First-principles data

We ran PET-OMAD-S (machine-learned potential) on wurtzite mercury telluride and found that its unit cell volume (Z = 2) is 138.5 Å³ and its volume per atom is 34.62 Å³.
We ran GGA-PBEsol on ScAgSiSn (Pmmm, #47) and found that its unit cell volume (4 atoms) is 74.34 Å³ and its volume per atom is 18.58 Å³.
We ran r²SCAN on Mg₆TaO₈ (Cmme, #67) and found that its unit cell volume (Z = 8) is 1230 Å³.
When stumpflite (PtSb) is calculated with r2SCAN+SOC, the volume of the conventional unit cell is 83.41 Å³, the number of formula units Z is 2 and the volume per atom is 20.85 Å³.
When TlSe-type KInS₂ is calculated with GGA-PBEsol, the unit cell volume (16 atoms) is 396.1 Å³.
We ran PBE+D3(BJ) on WReS₄ (Pm, #6) and found that its unit-cell volume is 213.5 Å³ and its number of atoms in the cell is 12.
We ran GGA-PBEsol on L10 CoNi and found that its volume of the unit cell is 20.75 Å³ and its number of atoms in the cell is 2.
We ran r2SCAN+rVV10 on ThZrBi (I4/mmm, #139) and found that its unit cell volume (Z = 4) is 337.2 Å³.
When fluorite-type PtGa2 (Fm-3m) is calculated with GGA-PBEsol, the unit-cell volume (Z = 4) is 208.6 Å³ and the volume per atom is 17.39 Å³.
We ran optB88-vdW on orthorhombic tin monosulfide (Pnma, #62) and found that its volume of the unit cell (8 atoms) is 201.2 Å³.
We ran EAM (force field) on PdCu₄Ni₂ (P-1, #2) and found that its cell volume is 84.43 Å³ and its number of formula units Z is 1.
When Mo₂IrCo (P4/mmm, #123) is calculated with MACE-MPA-0 (machine-learned potential), the volume of the conventional unit cell (4 atoms) is 56.12 Å³.
When ZrPdGe (P-62m, #189) is calculated with MACE-MPA-0 (machine-learned potential), the cell volume V is 156.5 Å³ and the number of formula units Z is 3.
We ran r²SCAN on ZnMnTc₂O₆ (R3, #146) and found that its unit cell volume (hexagonal axes, 30 atoms) is 324.0 Å³.
When LaPd (P2₁/m, #11) is calculated with HSE06, the unit cell volume (Z = 2) is 103.2 Å³.
When Ca₄Se₃S (Pm-3m, #221) is calculated with PET-MAD-S 1.6+D3(BJ) (machine-learned potential), the volume of the unit cell is 199.8 Å³ and the number of formula units Z is 1.